SrLi2SiTe4 [I222]
functional: SOGGA
volume per atom: 28.5 A^3/atom

Eu3WO6(BO3) [P63]
functional: r²SCAN
bulk modulus B: 89 GPa

Cd5 Cl12 Hg1 [C2/m]
functional: r2SCAN+rVV10
Cd–Cl nearest-neighbor distance: 2.64 Å
Hg–Cl nearest-neighbor distance: 2.68 Å

B1 Bi1 O9 Se3 [P21/c]
functional: r2SCAN+SOC
electronic band gap at the r2SCAN+SOC level: 3.32 eV

La5 N1 O2 S4 [C2/m], p-type carriers
functional: HSE06+SOC
Seebeck coefficient α for a doping density of 1e+18/cm³ at 300 K: 614 uV/K
Seebeck coefficient α for a doping density of 1e+19/cm³ at 300 K: 416 uV/K
Seebeck coefficient α for a doping density of 1e+20/cm³ at 300 K: 214 uV/K

Eu2VSbO7 [Ima2]
functional: r²SCAN
magnetic moment per atom: 1.27 μB per atom

melt-quenched amorphous Te-Ge-Se (40 at.% Ge and 18 at.% Se, balance Te)
functional: r2SCAN+rVV10
remark: a learned potential made the glass; its conductivities tend to be high
k_min(300 K) in the Cahill-Pohl model: 0.28 W/m·K
Cahill–Pohl κ_min in the high-temperature limit: 0.28 W/m·K
longitudinal speed of sound: 2.40 km/s
transverse elastic wave velocity: 1.32 km/s

As2 Ca2 Mg1 [Cmc21], point defect Cr_{Mg}
functional: r2SCAN+rVV10 with HSE06 band edges
(1+/2+) defect level above the top of the valence band: 0.07 eV
(1+/2+) defect level below the bottom of the conduction band: 1.83 eV
(0/1+) defect level above the top of the valence band: 0.47 eV
donor ionization energy (0/1+): 1.43 eV
acceptor ionization energy (1-/0): 0.96 eV
(1-/0) defect level below the bottom of the conduction band: 0.94 eV

Ca1 Co1 La1 [Cmcm]
functional: r²SCAN
maximum spin moment within an atomic sphere: 1.56 Bohr magnetons

Ge1 Pd3 Sn4 Sr2 [P-4m2]
functional: r²SCAN
strontium 4d density of states at the Fermi energy per eV per strontium atom: 0.34
palladium 4d density of states at the Fermi energy per eV per palladium atom: 0.21
tin 5s density of states at the Fermi energy per eV per tin atom: 0.059
tin 5p density of states at the Fermi energy per eV per tin atom: 0.40
germanium 4s density of states at the Fermi energy per eV per germanium atom: 0.094
germanium 4p density of states at the Fermi energy per eV per germanium atom: 0.21

Al1 Pt1 Sc1 Si1 [C2/m]
functional: r²SCAN
computed energy gap including spin-orbit interaction: 0.00 eV

fcc Pd (111) on a fcc Au (111) substrate
functional: r2SCAN+rVV10
work of separation per unit area: 3.00 J/m^2
shortest interatomic distance across the interface: 2.62 Å
contact potential difference V_CPD: 0.00941 eV